| Formula | Space group | Theory | Remark | Result | measured |
|---|---|---|---|---|---|
| monoclinic ZnIn2Ga6 | P2/m | r2SCAN | - | energy above the hull (EAH) 92 meV/atom; cohesive energy Ec 2.50 eV per atom; N(EF) 0.36 per eV per atom; γ_bare 7.56 mJ/(mol K²); D_calc 6.70 g/cm^3 | - |
| C51H49 glass (1.513 g/cm3) | - | r2SCAN+rVV10 | a learned potential made the glass | vibrational entropy at 300 K 0.764 k_B per atom; ZPE 234 meV/atom | - |
| orthorhombic Sc3NiC4 | Immm | r2SCAN | - | heat capacity Cv at 50 K 8.0 J/(mol K); heat capacity Cv at 100 K 45.6 J/(mol K); heat capacity Cv at 200 K 111.2 J/(mol K); heat capacity Cv at 298 K 144.8 J/(mol K); heat capacity Cv at 600 K 181.6 J/(mol K); heat capacity Cv at 1000 K 192.8 J/(mol K) | - |
| Rh2Ni | Immm | r2SCAN | - | lowest optical-branch frequency at the BZ center (negative for an imaginary mode) 159.0 1/cm; average linear thermal expansion coefficient at 300 K 8.997 ppm/°C; heat-capacity-weighted average of the mode Grüneisen parameters at 300 K 2.237; Cp at 300 K 74.76 J/(mol K); absolute entropy at 298.15 K 94.05 J/(mol K) | - |
| In5P3Te3 | Pmm2 | r2SCAN, harmonic | - | high-to-low edge ratio of the lowest-lying vibrational band gap at the r2SCAN level (1 if no gap opens) 1.49; vibrational zero-point energy at the r²SCAN level 29.1 meV/atom; vibrational contribution to the entropy at 298 K using the r²SCAN functional 428 J/(mol K) | - |
| Li3SmSb2 | P-3m1 | r2SCAN | - | vibrational entropy at 50 K 22.8 J/(mol K); vibrational entropy at 100 K 67.8 J/(mol K); vibrational entropy at 200 K 140.4 J/(mol K); vibrational entropy at 298 K 192.0 J/(mol K); vibrational entropy at 600 K 291.6 J/(mol K); vibrational entropy at 1000 K 366.6 J/(mol K) | - |
| triclinic HfTi2Nb3 | P-1 | r2SCAN | - | energy above the hull (EAH) 64 meV/atom; cohesive energy Ec 5.78 eV per atom; N(EF) 1.34 per eV per atom; γ_bare 18.96 mJ/(mol K²); D_calc 8.31 g/cm^3; ΔHf (incl. SOC) 0.051 eV per atom | - |
| orthorhombic TlAuBr3 | Cmc2_1 | r2SCAN+rVV10 | - | energy above the hull (EAH) 28 meV/atom; cohesive energy Ec 2.61 eV per atom; N(EF) 0.10 per eV per atom; γ_bare 1.25 mJ/(mol K²); D_calc 6.76 g/cm^3; ΔHf (incl. SOC) -0.449 eV per atom | - |
| cubic PtRuAl2 | Fm-3m | PBEsol+DMFT | - | Sommerfeld constant 2.632 mJ/(mol K²) | - |
| rhombohedral Au2NiSn | R3m | PBEsol+DMFT | - | Sommerfeld constant 7.380 mJ/(mol K²) | - |
| hexagonal LiGaGe | P6_3mc | r2SCAN | - | energy above the hull (EAH) 9 meV/atom; cohesive energy Ec 3.08 eV per atom; N(EF) 0.01 per eV per atom; γ_bare 0.06 mJ/(mol K²); D_calc 4.85 g/cm^3 | density 4.84 g/cm³ (hexagonal, from lattice constants) |
| tetragonal MoIr8 | I4/mmm | PBEsol+DMFT | - | Sommerfeld constant 16.344 mJ/(mol K²) | - |
| Sr2MnAsO6 | I4/m | r2SCAN+U | - | heat capacity Cv at 50 K 28 J/(mol K); heat capacity Cv at 100 K 85 J/(mol K); heat capacity Cv at 200 K 161 J/(mol K); heat capacity Cv at 298 K 198 J/(mol K); heat capacity Cv at 600 K 234 J/(mol K); heat capacity Cv at 1000 K 244 J/(mol K) | - |
| monoclinic Ag8Ga3 | C2/m | r2SCAN | - | energy above the hull (EAH) 31 meV/atom; cohesive energy Ec 2.84 eV per atom; N(EF) 0.26 per eV per atom; γ_bare 6.7 mJ/(mol K²); D_calc 9.59 g/cm^3 | - |
| ScZr3Zn6 | P21/m | r2SCAN | - | energy above the hull (EAH) 85 meV/atom; cohesive energy Ec 3.28 eV per atom; N(EF) 0.53 per eV per atom; γ_bare 12.4 mJ/(mol K²); D_calc 6.76 g/cm^3 | - |
| orthorhombic Co5Pd | Cmmm | r2SCAN | - | energy above the hull (EAH) 55 meV/atom; cohesive energy Ec 4.57 eV per atom; N(EF) 0.88 per eV per atom; γ_bare 12.42 mJ/(mol K²); D_calc 9.55 g/cm^3 | - |